A Ba vacancy in hexagonal antiperovskite Ba3SbN in P63/mmc (under the most favorable growth conditions for the defect) was studied in r2SCAN+rVV10 with HSE06 band edges, where its formation energy at the VBM for charge state +1 equals 1.60 eV and its formation energy at the VBM for charge state -2 equals 2.71 eV.
Within r2SCAN with HSE06 band edges, substitutional N on the O site in TiSn9O20 in C2/m (4i site, fractional coordinates 0.06, 0, 0.25, growth regime where this defect forms most readily) (remark: further charges may be stable) is found to have a formation energy at the VBM for charge state 0 of 2.83 eV and a formation energy at the VBM for charge state -1 of 4.99 eV.
Within r2SCAN with HSE06 band edges, substitutional Mg on the Al site in Ba8Al10O5(BO3)12 in P-1 (2i site, fractional coordinates 0.4, 0.37, 0.19, growth regime where this defect forms most readily) (remark: further charges may be stable) is found to have a formation energy at the VBM for charge state 0 of 1.28 eV and a formation energy at the VBM for charge state -1 of 3.08 eV.
Within r2SCAN with HSE06 band edges, substitutional Tb on the Sr site in Sr3SbBO3 in P63/mmc (2b site (0, 0, 0.25), under growth conditions most favorable to the defect) (remark: further charges may be stable) is found to have a formation energy at the VBM for charge state +1 of -0.70 eV and a formation energy at the VBM for charge state 0 of 1.70 eV.